We ran r²SCAN+rVV10 on OsSb₄Ta₄ (I4/m) and found that its modulus of rigidity is 49 GPa and its E-modulus is 124 GPa.

When Ag₂CaF₈ (P4/mcc) is calculated with DFT-r2SCAN, the modulus of rigidity is 18.8 GPa, the E-modulus is 45.7 GPa, the transverse contraction ratio is 0.22, the D_calc is 4.10 g/cm^3, the bulk modulus B is 25.5 GPa and the universal anisotropy is 0.25.

We ran DFT-PBEsol on HfMgSc₂ (Pmm2) and found that its modulus of rigidity is 23 GPa and its E-modulus is 63 GPa.

We ran DFT-r2SCAN on As₂Cd₃Ga₂P₂S₄Si₂ (P2) and found that its modulus of rigidity is 29 GPa and its E-modulus is 73 GPa.

We ran DFT-r2SCAN on AgDyPb (P6₃mc) and found that its modulus of rigidity is 38.5 GPa, its E-modulus is 98.0 GPa, its transverse contraction ratio is 0.27, its D_calc is 10.8 g/cm^3, its bulk modulus B is 70.8 GPa and its universal anisotropy is 0.24.

We ran DFT-r2SCAN on O₆RhSrTe (P3̄1c) and found that its modulus of rigidity is 46.8 GPa, its E-modulus is 122 GPa, its transverse contraction ratio is 0.30, its D_calc is 5.42 g/cm^3, its bulk modulus B is 94.9 GPa and its universal anisotropy is 0.91.

We ran DFT-r2SCAN on Au₄Ca₂Ga₃Sn (P4̄m2) and found that its modulus of rigidity is 18.4 GPa, its E-modulus is 51.3 GPa, its transverse contraction ratio is 0.39, its D_calc is 9.36 g/cm^3, its bulk modulus B is 76.3 GPa and its universal anisotropy is 0.77.

When Nb₂O₆Sr (C2/m) is calculated with DFT-r2SCAN, the modulus of rigidity is 47.3 GPa, the E-modulus is 122 GPa, the transverse contraction ratio is 0.29, the D_calc is 4.63 g/cm^3, the bulk modulus B is 93.1 GPa and the universal anisotropy is 1.1. In the lab, Nb2O6Sr (monoclinic, P21/c) shows a density of 5.11 g/cm³ (298 K).